Computed values

* SeO3 [Cmcm]: DFT (LDA) (remark: doubtful: it relaxed to a cell whose proportions differ from the given one's by over 8%) cell volume (Z = 4) 270.7 Å³
* WSiC2 [Pm]: PET-OMAD-S (machine-learned potential) cell volume 231.5 Å³, number of atoms in the cell 20, volume per atom 11.57 Å³